First-principles data

Calculations on rhombohedral Y2NS (R3m) with DFT-PBEsol yield a conventional cell volume (hexagonal axes, 12 atoms) of 208.3 Å³ and a volume per atom of 17.36 Å³.
With r²SCAN+rVV10, we obtain for RhHgTl3 (Pm-3m) a unit cell volume (Z = 1) of 142.4 Å³.
Calculations on CaZnCoF6 (P-31c) with r²SCAN+U yield a unit-cell volume (18 atoms) of 234.4 Å³.
Calculations on rock-salt SnTe (Fm-3m) with DFT (LDA) yield a cell volume V (Z = 4) of 244.3 Å³.
With DFT-r2SCAN, we obtain for trigonal CSiO4 (P321) a volume of the conventional unit cell of 135.5 Å³ and a number of formula units Z of 2.
With DFT-r2SCAN, we obtain for orthorhombic Mg3ZnSe4 (Amm2) a unit cell volume of 406.1 Å³, a number of formula units Z of 2 and a volume per atom of 25.38 Å³.
Calculations on AlCo3 (Pm-3m) with DFT-PBE yield a unit cell volume (Z = 1) of 45.62 Å³.
Calculations on tetragonal CdZnSe2 (P-4m2) with PET-OMAD-S (machine-learned potential) yield a volume of the unit cell of 100.5 Å³ and a number of atoms in the cell of 4.
Calculations on cubic Ta3VMn4Co8 (Pm-3m) with DFT-r2SCAN yield a volume of the conventional unit cell of 205.4 Å³ and a number of formula units Z of 1.
With PBE0, we obtain for orthorhombic BiMn2O5 (Pbam) a unit-cell volume of 370.9 Å³, a number of formula units Z of 4 and a volume per atom of 11.59 Å³.
With DFT-r2SCAN, we obtain for tetragonal Ho2NiBi4 (P-4m2) a unit cell volume of 186.8 Å³ and a number of atoms in the cell of 7.
Calculations on antifluorite K2O with DFT-r2SCAN yield a conventional cell volume (12 atoms) of 257.6 Å³ and a volume per atom of 21.47 Å³.
With DFT-r2SCAN, we obtain for trigonal Ag3Bi2SbS6 (P-3m1) a volume of the unit cell (12 atoms) of 262.2 Å³.
With r²SCAN+rVV10, we obtain for orthorhombic TiVRu4Ni2 (Cmmm) a unit cell volume (Z = 2) of 203.8 Å³.
With SevenNet-0 (machine-learned potential), we obtain for CaGd3Se4 (Cmmm) (remark: not the ground state) a unit cell volume (Z = 2) of 403.3 Å³.
Calculations on orthorhombic Ba2SrZr3O9 (Cmm2) with vdW-DF-C09 (remark: doubtful) yield a unit cell volume (30 atoms) of 437.0 Å³.
Calculations on Ti3CrC (Pm-3m) with DFT-r2SCAN yield a volume of the unit cell (5 atoms) of 74.20 Å³.
With MACE-MPA-0+D3(BJ) (machine-learned potential), we obtain for wurtzite InSb a conventional cell volume (4 atoms) of 138.8 Å³.
With DFT-r2SCAN, we obtain for CaAcAlS4 (P21/m) a unit cell volume of 341.0 Å³ and a number of formula units Z of 2.
With PET-OMAD-S (machine-learned potential), we obtain for tetragonal CaB2Te4 (I4/m) a unit cell volume (Z = 2) of 366.5 Å³.
Calculations on V4WRh5 (Pmmm) with DFT-r2SCAN yield a volume of the conventional unit cell (10 atoms) of 137.2 Å³ and a volume per atom of 13.72 Å³.
With MACE-MPA-0 (machine-learned potential), we obtain for cubic CuAlCr4S8 (F-43m) a unit cell volume of 986.4 Å³ and a number of atoms in the cell of 56.
Calculations on rhombohedral Pm6IO12 (R-3) with DFT-r2SCAN yield a unit cell volume (hexagonal axes, Z = 3) of 864.7 Å³ and a volume per atom of 15.17 Å³.
With GFN1-xTB (tight binding), we obtain for NbPtSe4 (P2/m) a cell volume of 109.4 Å³, a number of formula units Z of 1 and a volume per atom of 18.23 Å³.
With DFT-r2SCAN, we obtain for Ba2TeF2 (I4/mmm) a unit cell volume (10 atoms) of 269.3 Å³.
Calculations on Rb2GeBr4 (I4/mmm) with MS0 yield a unit-cell volume of 520.8 Å³ and a number of atoms in the cell of 14.
With rVV10, we obtain for monoclinic C2As4O4Se3 (C2/c) a conventional cell volume (Z = 4) of 1099 Å³.
Calculations on monoclinic Nb2WVC4 (Cm) with SOGGA11 yield a unit cell volume (Z = 2) of 172.9 Å³ and a volume per atom of 10.81 Å³.
Calculations on trigonal Ge2O (P-3m1) with DFT-r2SCAN (remark: doubtful: it relaxed to a cell whose proportions differ from the given one's by over 8%) yield a unit-cell volume (3 atoms) of 44.94 Å³.
Calculations on cubic W3Sn (Pm-3n) with DFT-PBEsol yield a unit-cell volume of 131.7 Å³, a number of atoms in the cell of 8 and a volume per atom of 16.47 Å³.
With DFT-r2SCAN, we obtain for Y12Cu5Sn (Immm) a unit cell volume of 935.3 Å³ and a number of formula units Z of 2.
Calculations on trigonal Zn2In2S5 (P-3m1) with PBE+D3(BJ) yield a unit cell volume (9 atoms) of 174.1 Å³ and a volume per atom of 19.35 Å³.